[r2SCAN+rVV10] C₄₀H₂₆Br₂ in C2: n-type DOS effective mass = 6.4 m₀, Nc at 300 K = 4.1e+20 cm^-3, energy separation between the two lowest conduction bands = 0.42 eV, effective mass of holes = 3.1 m₀, hole density-of-states effective mass = 3.5 m₀, valence band effective density of states Nv at 300 K = 1.7e+20 cm^-3
[r2SCAN] CaS3O10 in P21/c: band center of the strongest IR absorption = 1337 cm^-1, absolute infrared intensity of the most intense band = 1019 km/mol, total IR intensity = 8109 km/mol, highest LO frequency of the IR-active modes = 1429 cm^-1
[r2SCAN+rVV10 shifted to the HSE06 gap] AgBr₂C₄O₂ in P2₁/c: refractive index at 589 nm at 10° to the c axis = 1.94, real part of the refractive index for E ∥ b at 589 nm = 1.97, refractive index (589 nm, nearly ⊥ bc plane) = 2.11
[r2SCAN+rVV10] Ba2U3S8 in C2/m: Vzz(Ba) = -5.16 ×10²¹ V/m², Ba quadrupolar asymmetry parameter ηQ = 0.05, Ba quadrupolar coupling constant CQ (absolute value) = 29.4 MHz, highest nuclear quadrupole resonance frequency of barium = 14.7 MHz
[r2SCAN] GaHfLa in P4/nmm: mean-field ordering temperature = 209 K, bandwidth of spin-wave excitations = 333 meV, spin-wave velocity vsw (maximum) = 20 km s⁻¹
[r2SCAN with HSE06 band edges] AlGaN₂(101̄0)–VCoSi interface (remark: this method failed its lab check): n-type SBH = 1.63 eV, p-type SBH = 2.55 eV
[r2SCAN+rVV10] PtO2 on MoTe2: Eb = 18.1 meV Å⁻², interlayer spacing = 3.13 Å
[HSE06] CuGeY in P6₃mc: ΔHf = -0.80 eV per atom
[r2SCAN] Al₄ScTa₂ in I4/mmm, Hf-for-Ta substitution, 1 of 8 replaced: length of lattice vector a = 6.772 Å, c-axis lattice parameter = 5.447 Å, mean dopant–neighbour distance over the 10 closest atoms = 2.822 Å, relative change in volume per atom = 1.089 %
[r2SCAN, for its lowest face] Gd₂NaOs₅Si₅ in P4/nmm: surface formation energy per unit area = 0.24 J/m^2, work function = 1.80 eV
[r2SCAN+rVV10] Rb3LuCl6 in R-3: atomic volume = 33.3 Å3/atom
[r2SCAN+rVV10] CsGdS4 in P4/nbm: ΔHf = -1.46 eV per atom
[r2SCAN] Y2ZrRh3 in P-3m1: perceptual lightness L* = 72, color coordinate a* = 3, CIELAB b* = 8, C*ab = 9
[r2SCAN] Ba4In6O13 in Iba2: rms displacement of Ba along the a axis at 298 K = 0.094 Å, u_rms(Ba) along b at 298 K = 0.079 Å, 298 K rms displacement ⟨u_c²⟩^(1/2) of barium atoms = 0.087 Å, rms displacement of In along the a axis at 298 K = 0.073 Å, u_rms(In) along b at 298 K = 0.080 Å, 298 K rms displacement ⟨u_c²⟩^(1/2) of indium atoms = 0.072 Å
[r2SCAN] GaLaZn in P4/nmm: ρλ figure of merit for c-axis transport = 54.68 10⁻¹⁶ Ω m²
[HSE06] Pd₂RuSc₃ in P4/mmm: ΔHf = -1.01 eV per atom